First-principles data

In5SnBi2 (Pbam) by r2SCAN+rVV10 => electric field gradient Vzz at Sn 4.88 ×10²¹ V/m², EFG asymmetry (Sn) 0.07, electric field gradient Vzz at Bi -11.3 ×10²¹ V/m², EFG asymmetry (Bi) 0.66, Bi quadrupolar coupling magnitude 116 MHz, position of the highest-frequency peak in the bismuth NQR spectrum 18.6 MHz
Pt2CrAl (P4/mmm) by r²SCAN => electric field gradient Vzz at Cr -3.54 ×10²¹ V/m², EFG asymmetry (Cr) 0.00, Cr quadrupolar coupling magnitude 12.8 MHz, position of the highest-frequency peak in the chromium NQR spectrum 6.41 MHz, electric field gradient Vzz at Al 0.12 ×10²¹ V/m², EFG asymmetry (Al) 0.00